Simulation summary

LuOI (P4/nmm, no. 129), n-type carriers
functional: r2SCAN+SOC
highest power factor over relaxation time (300 K): 13 ×10¹⁰ W/(m K² s)
highest power factor over relaxation time (600 K): 29 ×10¹⁰ W/(m K² s)
highest power factor over relaxation time (900 K): 47 ×10¹⁰ W/(m K² s)